CrMoSe₂S₂ (P6̄m2) by r2SCAN+rVV10 → vibrational free energy at 50 K 45 meV per atom, vibrational free energy at 100 K 43 meV per atom, vibrational free energy at 200 K 30 meV per atom, vibrational free energy at 298 K 8 meV per atom, vibrational free energy at 600 K -100 meV per atom, vibrational free energy at 1000 K -302 meV per atom
α-HgI₂ by r2SCAN+rVV10 → vibrational free energy at 50 K 9 meV per atom, vibrational free energy at 100 K -5 meV per atom, vibrational free energy at 200 K -47 meV per atom, vibrational free energy at 298 K -102 meV per atom, vibrational free energy at 600 K -314 meV per atom, vibrational free energy at 1000 K -656 meV per atom
Li2C2O4 (P21/c) by r2SCAN meta-GGA → vibrational free energy at 50 K 109 meV per atom, vibrational free energy at 100 K 108 meV per atom, vibrational free energy at 200 K 101 meV per atom, vibrational free energy at 298 K 88 meV per atom, vibrational free energy at 600 K 18 meV per atom, vibrational free energy at 1000 K -122 meV per atom
In₇AlAs₈ (F4̄3m) by r2SCAN+rVV10 → vibrational free energy at 50 K 28 meV per atom, vibrational free energy at 100 K 23 meV per atom, vibrational free energy at 200 K 1 meV per atom, vibrational free energy at 298 K -32 meV per atom, vibrational free energy at 600 K -177 meV per atom, vibrational free energy at 1000 K -429 meV per atom
YBO₂Se (Cmc2₁) by r2SCAN meta-GGA → vibrational free energy at 50 K 85 meV per atom, vibrational free energy at 100 K 82 meV per atom, vibrational free energy at 200 K 69 meV per atom, vibrational free energy at 298 K 49 meV per atom, vibrational free energy at 600 K -45 meV per atom, vibrational free energy at 1000 K -222 meV per atom
MgBeSn₂P₄ (I4̄) by r2SCAN meta-GGA → vibrational free energy at 50 K 49 meV per atom, vibrational free energy at 100 K 46 meV per atom, vibrational free energy at 200 K 33 meV per atom, vibrational free energy at 298 K 12 meV per atom, vibrational free energy at 600 K -95 meV per atom, vibrational free energy at 1000 K -293 meV per atom
Pb₂InI₅ (I4/mcm) by r2SCAN+rVV10 → vibrational free energy at 50 K 6 meV per atom, vibrational free energy at 100 K -8 meV per atom, vibrational free energy at 200 K -54 meV per atom, vibrational free energy at 298 K -111 meV per atom, vibrational free energy at 600 K -332 meV per atom, vibrational free energy at 1000 K -686 meV per atom
ZnAlAsS (R3m) by r2SCAN meta-GGA → vibrational free energy at 50 K 42 meV per atom, vibrational free energy at 100 K 39 meV per atom, vibrational free energy at 200 K 23 meV per atom, vibrational free energy at 298 K -1 meV per atom, vibrational free energy at 600 K -118 meV per atom, vibrational free energy at 1000 K -331 meV per atom